| crystal | symmetry | system | functional | remark | result |
|---|---|---|---|---|---|
| LaAu4Al8Si | P4mm, no. 99 | - | r2SCAN meta-GGA | - | minimum gold–silicon bond distance d_min 2.46 Å; minimum gold–aluminum bond distance d_min 2.56 Å; minimum lanthanum–silicon bond distance d_min 3.21 Å |
| Cs2NaAu2 | C2/c | - | r2SCAN meta-GGA | - | N(EF) with SOC 0.37 per eV per atom |
| Sc4NiBi2 | I4/mcm, no. 140 | - | r2SCAN meta-GGA | - | solar absorptance αs (opaque) 50 %; daylight transmission at 10 nm thickness 32 %; width of the hyperbolic region 0.00 eV; absorptive part ε2 of the interband dielectric function averaged from 800 to 2500 nm 28 |
| ZnFeGeO4 | P4_122, no. 91 | - | r2SCAN+U | - | CBM effective mass 0.30 m0 |
| Sc3Rh4Zn | R-3m, no. 166 | - | r2SCAN meta-GGA | - | heat of formation -0.97 eV per atom |
| Ca2MgBiN | P4/mmm, no. 123 | at 300 K | r2SCAN meta-GGA | - | cubic-to-harmonic force ratio in percent at classical thermal displacements 15; percent 4-phonon contribution to τ⁻¹ of heat-carrying phonons 13; coherence contribution to lattice thermal conductivity in percent 4 |
| PtSi3As2 | P1 | - | r2SCAN meta-GGA | - | number of electrons in occupied 4p states per As atom 3.6; normalized first moment of the occupied As 4p projected density of states about the VBM -3.91 eV |
| monoclinic hafnium(IV) oxide | P2_1/c, no. 14 | pair made of a Lu dopant on a Hf site and a S dopant on an O site | HSE06 hybrid DFT | a level of Lu_Hf–S_O may be missing | net magnetic moment of the defect with charge +3 0 Bohr magnetons; net magnetic moment of the defect with charge +1 0 Bohr magnetons; net magnetic moment of the defect with charge -1 0 Bohr magnetons |
| Cs3NaCuSiAs3 | P-6, no. 174 | - | r2SCAN+rVV10 | - | heat of formation -0.47 eV per atom |
| Zn2SeS | R3m, no. 160 | - | r2SCAN shifted to the HSE06 gap | - | refractive index extrapolated to infinite wavelength 2.38; clamped-ion dielectric permittivity ε(∞) 5.65; index of refraction at 589 nm 2.50; Δn (long-wavelength limit) 0.002; birefringence at 589 nm 0.001; direct absorption onset at α = 1 μm⁻¹ 2.69 eV |
| KSrP3O9 | P-1, no. 2 | - | r2SCAN+rVV10 | - | heat of formation -2.67 eV per atom |
| lithium dihydrogen phosphite | Pna2_1, no. 33 | - | r2SCAN meta-GGA | - | n-type DOS effective mass 10 m0; effective density of states in the conduction band at 300 K 8.2e+20 cm⁻³; splitting between the lowest and second-lowest conduction bands 0.00 eV; hole effective mass 11 m0; hole DOS effective mass 17 m0; effective density of states for holes at T = 300 K 1.7e+21 cm⁻³ |
| P-62m TaN(11-20) on Pmn21 WTe2(001) | - | - | r2SCAN+rVV10 | - | shortest interatomic distance across the interface 3.15 Å |
| Pnma YF3(010) on Imma SiB3(010) | - | - | r2SCAN+rVV10 with HSE06 band edges | - | valence band offset (YF3 relative to SiB3) -5.83 eV; conduction band offset (YF3 relative to SiB3) 2.30 eV |
| BaRh2B2N | I4/mmm, no. 139 | - | r2SCAN meta-GGA | - | elastic stiffness C11 204 GPa; elastic stiffness C12 190 GPa; elastic stiffness C13 103 GPa; elastic stiffness C33 341 GPa; elastic stiffness C44 67.6 GPa; elastic stiffness C66 140 GPa |
| zinc blende SiGe | - | pair made of a vacancy on the Ge sublattice and a H interstitial, an ordered alloy | r2SCAN meta-GGA | v_Ge–H_i(-2) can rearrange into a lower defect; v_Ge(-1) can rearrange into a lower defect | binding energy (> 0 is attractive) for (V_Ge-H_i)^{-2} formed from V_Ge^{-1} + H_i^{-1} 1.79 eV |